Simulation summary

the Ti-Co-Ni-Al compound TiCoNi₂Al₂ (space group P3m1) was studied in EAM (force field), where its unit cell volume equals 82.21 Å³ and its number of atoms in the cell equals 6. BaO2 (space group Cmcm) was studied in PET-OMat-S (machine-learned potential) (remark: doubtful: it relaxed to a cell whose proportions differ from the given one's by over 8%), where its unit cell volume (12 atoms) equals 261.4 Å³. PrCoGe3 (space group I4mm) was studied in MACE-MPA-0 (machine-learned potential), where its unit cell volume equals 186.0 Å³, its number of formula units Z equals 2 and its volume per atom equals 18.60 Å³. Within r2SCAN+D3(BJ), the cadmium silicide Cd₂Si (space group Fm-3m) is found to have a unit cell volume of 258.6 Å³, a number of atoms in the cell of 12 and a volume per atom of 21.55 Å³. Within r2SCAN+U, Mn₂CrSbO₆ (space group R3) is found to have a unit cell volume (hexagonal axes, Z = 3) of 340.5 Å³ and a volume per atom of 11.35 Å³. the V-Mo-Ru compound V₂MoRu₃ (space group P4/mmm) was studied in PBEsol, where its unit cell volume (Z = 1) equals 81.52 Å³. Ca4Ag4Te4ICl3 (space group Cm) was studied in r2SCAN+D3(BJ), where its unit cell volume equals 907.4 Å³ and its number of formula units Z equals 2. Within PET-OMAD-S (machine-learned potential), the beryllium copper chloride BeCu₂Cl₄ (space group I-42m) is found to have a unit cell volume of 271.6 Å³ and a number of atoms in the cell of 14. brown phase BaNd₂CuO₅ was studied in BLYP, where its unit cell volume (18 atoms) equals 279.5 Å³ and its volume per atom equals 15.53 Å³. spinel Sn₃N₄ was studied in r2SCANh, where its unit cell volume equals 729.1 Å³, its number of atoms in the cell equals 56 and its volume per atom equals 13.02 Å³. Within HISS, the silver indium gallium telluride Ag₂InGaTe₄ (space group I-42m) is found to have a unit cell volume of 511.8 Å³, a number of atoms in the cell of 16 and a volume per atom of 31.99 Å³. the niobium nitride Nb₂N (space group P4₂/mnm) was studied in PBEsol, where its unit cell volume equals 80.35 Å³ and its number of atoms in the cell equals 6.